Computed values

Q: What does r2SCAN with spin–orbit coupling give for holes in InGaTeO6 (P-31c) (remark: The holes are so heavy that they may hop rather than move in bands, which the calculation assumes)?
A: The highest power factor normalised by the relaxation time at 300 K is 20 ×10¹⁰ W/(m K² s) and the highest power factor normalised by the relaxation time at 600 K is 29 ×10¹⁰ W/(m K² s).